First-principles data

Compound; Symmetry; Theory; Remark; Net moment per formula unit [μB]
Pd2Ir2S5; No. 33; r2SCAN+rVV10; -; 0.00
perovskite mercury titanate; No. 167; r2SCAN+U; -; 0.00
CuZnSi3N5; No. 4; r²SCAN; -; 0.00
Eu2Zn5Sb; No. 63; PBE+U; another spin order may be lower; 14.3
Ba2InTaO6; P4/mmm; r²SCAN; -; 0.00
NaFePO4 (sodium iron phosphate); No. 63; r2SCAN+U; -; 0.00
PuCl3 (plutonium trichloride); No. 194; PBEsol; another spin order may be lower; 5.0
SrMnSnSb; No. 63; r²SCAN; another spin order may be lower; 4.23
Ca2PdH4; I4/mmm; r2SCAN+rVV10; -; 0.00
sarcopside Fe3P2O8; No. 14; PBE+U; -; 0.00
Sr2Fe3O5; No. 10; r²SCAN; -; 0.00
BaPt5As; No. 123; r²SCAN; -; 0.00